DFT results

- monoclinic BiTeSe4 in #10: optB86b-vdW unit-cell volume 165.1 Å³, number of atoms in the cell 6
- tetragonal Ni2PtWGe2 in #99: r2SCAN+rVV10 unit-cell volume 80.82 Å³, number of formula units Z 1
- hexagonal RuCoP2 in #194: r²SCAN unit-cell volume (Z = 2) 102.4 Å³
- triclinic LaO2 in #2: r²SCAN unit-cell volume 146.1 Å³, number of formula units Z 3
- monoclinic SnZn2Cu4GeSe8 in #5: GGA-PBEsol unit-cell volume 707.0 Å³, number of atoms in the cell 32
- RaSrTh2O6 in R3: r²SCAN unit-cell volume (hexagonal axes, 30 atoms) 547.5 Å³
- cubic WHf in #227: r²SCAN unit-cell volume 290.3 Å³, number of atoms in the cell 16
- monoclinic Ti2CoS4 in #12: BEEF-vdW unit-cell volume (Z = 2) 221.2 Å³, volume per atom 15.80 Å³